TlLiSe2 (I-42d) was studied in r2SCAN+rVV10, where its magnetic moment equals 0.0 Bohr magnetons per atom.
Within rev-vdW-DF2, a sheet of BN (P-6m2) (layer count 5) is found to have a cleaving energy of 0.4 J m⁻².